{"compound": "Al3In2Sc2MnO12", "space_group": "P-6m2, No. 187", "method": "r2SCAN", "gain of the lowest order found, collinear or not, over the try's own [meV per magnetic atom]": 14.8, "gain of a non-collinear order with the crystal held [meV per magnetic atom]": 16.2, "angle between the nearest spins that lie on no one line [°]": 120, "gain of a non-collinear order over the lowest collinear one [meV per magnetic atom]": 14.8, "gain of a non-coplanar order over the lowest flat or collinear one [meV per magnetic atom]": 0.0, "lead of the lowest order, collinear or not, over parallel spins [meV per magnetic atom]": 162}